Simulation summary

## Sr2Bi2O5 (space group P21/m), F on O's site, site 4f at 0.19 0.51 0.93, in the growth that favours it most
r2SCAN with HSE06 band edges results
formation energy with Fermi level in mid gap: 0.39 eV

## zircon-type O4PSc, oxygen-site carbon, in the growth that favours it most
r2SCAN with HSE06 band edges results
remark: further charges may be stable
formation energy with Fermi level in mid gap: 4.64 eV

## AlSbTeZn (space group R3m, #160), tellurium-site vacancy, in the growth that favours it most
r2SCAN+rVV10 with HSE06 band edges results
remark: further charges may be stable
formation energy with Fermi level in mid gap: 2.42 eV

## CaOSZn (space group P6_3mc, #186), calcium-site lanthanum, in the growth that favours it most
r2SCAN with HSE06 band edges results
remark: further charges may be stable
formation energy with Fermi level in mid gap: -0.01 eV

## Bi2Mg2Sr (space group P-3m1, #164), magnesium-site lithium, in the growth that favours it most
r2SCAN+rVV10 with HSE06 band edges results
formation energy with Fermi level in mid gap: -0.05 eV

## Ga2O4Sr (space group P2_1, #4), gallium-site silicon, site 2a at 0.22 0.67 0.72, in the growth that favours it most
r2SCAN with HSE06 band edges results
formation energy with Fermi level in mid gap: -0.66 eV

## Al2CS (space group P-4m2, #115), interstitial hydrogen, in the growth that favours it most
r2SCAN with HSE06 band edges results
formation energy with Fermi level in mid gap: 0.05 eV

## Hg3CdS4 (space group I-42m), interstitial H, in the growth that favours it most
r2SCAN+rVV10 with HSE06 band edges results
formation energy with Fermi level in mid gap: 0.52 eV

## Nb2S9 (space group P-1, #2), niobium-site vacancy, site 2i at 0.41 0.4 0.36, in the growth that favours it most
r2SCAN+rVV10 with HSE06 band edges results
remark: further charges may be stable; From another starting structure this defect rearranged the whole cell, so a lower form exists, its energies are upper limits, and its levels may be wrong
formation energy with Fermi level in mid gap: 1.17 eV

## Cu2Se4SnZn (space group I-42m, #121), selenium-site vacancy, in the growth that favours it most
r2SCAN with HSE06 band edges results
formation energy with Fermi level in mid gap: 1.37 eV

## CuAu-ordered GaAlN2 (space group P-4m2), O on N's site, in the growth that favours it most
r2SCAN with HSE06 band edges results
remark: further charges may be stable
formation energy with Fermi level in mid gap: 0.29 eV

## ordered In0.75Al0.25P (space group P-43m, #215), interstitial hydrogen, in the growth that favours it most
r2SCAN with HSE06 band edges results
formation energy with Fermi level in mid gap: 1.79 eV